Simulation summary

## Dy(SO4)F (Pnma)
DFT-r2SCAN results
electron effective mass for density of states calculations: 2.2 m_0
effective density of states in the conduction band at 300 K: 8.3e+19 cm⁻³
energy separation to the next conduction band: 0.00 eV

## C5H11N (P21/c)
r2SCAN+rVV10 results
electron effective mass for density of states calculations: 1.8 m_0
effective density of states in the conduction band at 300 K: 6.1e+19 cm⁻³
energy separation to the next conduction band: 0.31 eV
effective hole mass: 5.5 m_0
effective hole mass for density of states calculations: 5.5 m_0
N_v at 300 K: 3.3e+20 cm⁻³

## C10H12O4 (P21/c)
r2SCAN+rVV10 results
electron effective mass for density of states calculations: 23 m_0
effective density of states in the conduction band at 300 K: 2.8e+21 cm⁻³
energy separation to the next conduction band: 0.00 eV
effective hole mass: 9.1 m_0
effective hole mass for density of states calculations: 8.9 m_0
N_v at 300 K: 6.7e+20 cm⁻³

## Ca2MgO3 (P-3m1)
DFT-r2SCAN results
electron effective mass for density of states calculations: 1.6 m_0
effective density of states in the conduction band at 300 K: 5.3e+19 cm⁻³
energy separation to the next conduction band: 1.80 eV
effective hole mass: 1.5 m_0
effective hole mass for density of states calculations: 1.5 m_0
N_v at 300 K: 4.5e+19 cm⁻³

## C15H16INO3 (P21)
r2SCAN+rVV10 results
electron effective mass for density of states calculations: 7.0 m_0
effective density of states in the conduction band at 300 K: 4.7e+20 cm⁻³
energy separation to the next conduction band: 0.00 eV
effective hole mass: 14 m_0
effective hole mass for density of states calculations: 7.7 m_0
N_v at 300 K: 5.4e+20 cm⁻³

## BiGaO3 (P4mm)
DFT-r2SCAN results
electron effective mass for density of states calculations: 0.37 m_0
effective density of states in the conduction band at 300 K: 5.7e+18 cm⁻³
energy separation to the next conduction band: 2.78 eV
effective hole mass: 0.78 m_0
effective hole mass for density of states calculations: 1.6 m_0
N_v at 300 K: 5.3e+19 cm⁻³

## SrCaTiO4 (I4mm)
DFT-r2SCAN results
electron effective mass for density of states calculations: 1.9 m_0
effective density of states in the conduction band at 300 K: 6.7e+19 cm⁻³
energy separation to the next conduction band: 0.76 eV
effective hole mass: 1.6 m_0
effective hole mass for density of states calculations: 3.4 m_0
N_v at 300 K: 1.6e+20 cm⁻³

## AgCuTiS3 (P21/m)
DFT-r2SCAN results
electron effective mass for density of states calculations: 3.7 m_0
effective density of states in the conduction band at 300 K: 1.8e+20 cm⁻³
energy separation to the next conduction band: 0.08 eV
effective hole mass: 0.77 m_0
effective hole mass for density of states calculations: 1.0 m_0
N_v at 300 K: 2.5e+19 cm⁻³